Computed values

r2SCAN + spin-orbit coupling predicts that holes in W₂NiB₂ (No. 71) (remark: The undoped crystal's own electrons and holes change the coefficient by 10 μV/K or more up to 10²¹ per cm³ at 300 K, up to 10²¹ at 600 K and up to 10²¹ at 900 K, and the second set's often at heavier doping and lower temperature too. Those values hang on the overlap, and on giving electrons and holes the same relaxation time. r2SCAN can close a real gap. HSE06 gives these bands no gap) has a Seebeck coefficient (1e+18 cm⁻³ doping, 900 K) of 15 uV/K, a Seebeck coefficient (1e+19 cm⁻³ doping, 900 K) of 15 uV/K, a Seebeck coefficient (1e+20 cm⁻³ doping, 900 K) of 17 uV/K and a Seebeck coefficient (1e+21 cm⁻³ doping, 900 K) of 32 uV/K.

r2SCAN predicts that 27H-SiC (P3m1) has a NLO coefficient d_powder of 6.02 pm/V, a largest nonlinear optical coefficient d with fundamental and second harmonic polarised in the same direction of 10.1 pm/V and a Miller's rule coefficient Δ of 0.034 pm/V.

an estimate of Ce³⁺'s light (r2SCAN+U ΔSCF and a learned potential's force constants, scaled to measurement) predicts that Gd(OH)S (No. 62) has a predicted energy of the 5d–4f luminescence of Ce³⁺ of 2.58 eV.

PBEsol, with the gap widened to HSE06's gives chalcopyrite CuAlTe₂ an electronic dielectric constant with a scissor shift to the HSE06 band gap of 8.0 and a total (electronic + ionic) dielectric constant with the gap shifted to that of HSE06 of 9.5.

r2SCAN+U predicts that Na₂CoHfF₈ (No. 65) has an electron DOS effective mass of 23 m_e, a Nc at room temperature of 2.8e+21 cm⁻³, a spacing of the two lowest conduction bands in the spin channel of the CBM of 0.38 eV, an opposite-spin CB edge relative to the overall CB minimum of 0.80 eV, a hole DOS effective mass of 22 m_e and a hole effective density of states (Nv) at room temperature of 2.7e+21 cm⁻³.

r2SCAN+rVV10 gives Cs₃AmO₂Cl₄ (No. 15) an absolute difference between majority- and minority-spin VBM energies of 1.44 eV and an absolute difference between majority- and minority-spin CBM energies of 1.59 eV.

r2SCAN+U gives LiUCl₄ (No. 88) a saturation magnetisation μ_0M_s of 0.24 T.

r2SCAN gives Sr₂MgIn₃Sn₄ (No. 115) a bulk modulus B0 of 42 GPa.